{"formula": "TlHgCl3", "sg": "Pm-3m", "xc": "r2SCAN meta-GGA", "cell volume [Å³]": 145.7, "number of atoms in the cell": 5, "volume per atom [Å³]": 29.13}
{"formula": "MnGaO3", "sg": "P63/mmc", "xc": "r2SCAN meta-GGA", "cell volume [Å³]": 104.5, "number of formula units Z": 2}
{"formula": "HfCu4Al", "sg": "F-43m", "xc": "revTPSS", "cell volume [Å³]": 321.9, "number of atoms in the cell": 24}
{"formula": "Cu15Ge4", "sg": "I-43d", "xc": "r2SCAN meta-GGA", "cell volume [Å³]": 934.8, "number of formula units Z": 4, "volume per atom [Å³]": 12.30}
{"formula": "(NH4)2Cu3(PO3F)4", "sg": "P21/c", "xc": "r2SCAN+U+rVV10", "cell volume (66 atoms) [Å³]": 658.7, "volume per atom [Å³]": 9.980}
{"formula": "YAu2GaAl", "sg": "P4/nmm", "xc": "r2SCAN meta-GGA", "cell volume [Å³]": 195.2, "number of formula units Z": 2, "volume per atom [Å³]": 19.52}
{"formula": "Zn2GeO4", "sg": "Imma", "xc": "MACE-MPA-0 (machine-learned potential)", "cell volume (56 atoms) [Å³]": 617.9, "volume per atom [Å³]": 11.03}
{"formula": "MgZr2C", "sg": "R-3m", "xc": "r2SCAN+SOC", "cell volume (hexagonal axes, Z = 3) [Å³]": 226.3, "volume per atom [Å³]": 18.86}
{"formula": "matlockite-type BaFI", "xc": "DFT (PBEsol)", "cell volume (6 atoms) [Å³]": 168.0}
{"formula": "CuBi3O6", "sg": "P2/m", "xc": "DFT (PBEsol)", "cell volume (Z = 1) [Å³]": 143.5}
{"formula": "Sn3Te4", "sg": "R-3m", "xc": "vdW-DF3-opt2", "cell volume (hexagonal axes) [Å³]": 671.2, "number of formula units Z": 3, "volume per atom [Å³]": 31.96}
{"formula": "TlBiCl4", "sg": "P2/c", "xc": "r2SCAN+rVV10", "cell volume [Å³]": 371.9, "number of atoms in the cell": 12}
{"formula": "CSe2", "sg": "R-3c", "xc": "rVV10", "cell volume (hexagonal axes) [Å³]": 2041, "number of atoms in the cell": 72, "volume per atom [Å³]": 28.35}
{"formula": "wurtzite ZnSe", "sg": "P63mc", "xc": "r2SCAN meta-GGA", "cell volume [Å³]": 90.47, "number of formula units Z": 2}
{"formula": "TiNbCo6", "sg": "P4/mmm", "xc": "r2SCAN meta-GGA", "cell volume [Å³]": 91.10, "number of atoms in the cell": 8, "volume per atom [Å³]": 11.39}
{"formula": "rock-salt MgSe", "sg": "Fm-3m", "xc": "DFT (PBE)", "cell volume (Z = 4) [Å³]": 166.8, "volume per atom [Å³]": 20.85}